Simulation summary

We ran HSE06 + spin-orbit coupling on electrons in Ba2Ca(PO4)2 (space group C2/m) and found that its 300 K Seebeck coefficient when doped to 1e+18 carriers per cubic centimeter is -442 uV/K, its 300 K Seebeck coefficient when doped to 1e+19 carriers per cubic centimeter is -249 uV/K, its 300 K Seebeck coefficient when doped to 1e+20 carriers per cubic centimeter is -89 uV/K and its 300 K Seebeck coefficient when doped to 1e+21 carriers per cubic centimeter is -22 uV/K.